Computed values

PBEsol+SOC run on AlB2-type HfB2 in P6/mmm finished: unit-cell volume = 29.20 Å³, number of formula units Z = 1
r2SCAN run on GeSi4C in Imm2 finished: cell volume V (12 atoms) = 204.6 Å³, volume per atom = 17.05 Å³
SCAN+rVV10 run on VBiO3 in Pm-3m (remark: not the ground state) finished: unit cell volume = 58.35 Å³, number of formula units Z = 1, volume per atom = 11.67 Å³
r2SCAN run on La3Ru2Cu2Zn4 in Immm finished: volume of the unit cell = 429.2 Å³, number of formula units Z = 2, volume per atom = 19.51 Å³
LDA run on Xe in Fm-3m finished: conventional cell volume (4 atoms) = 197.2 Å³
rVV10 run on La4AsPCl4 in C2/m finished: unit cell volume = 585.2 Å³, number of atoms in the cell = 20
MACE-MPA-0 (machine-learned potential) run on TiGe in Cmcm finished: unit cell volume (Z = 4) = 128.3 Å³
PBEsol run on Na4Zr5S11 in P2/m finished: unit cell volume (Z = 1) = 438.4 Å³